First-principles data

AuPAs (space group P213) was studied in PET-OMAD-S (machine-learned potential), where its unit cell volume equals 222.0 Å³, its number of formula units Z equals 4 and its volume per atom equals 18.50 Å³. Within DFT (r2SCAN), ZnSe (space group R3m) is found to have a unit cell volume (hexagonal axes, 24 atoms) of 545.9 Å³.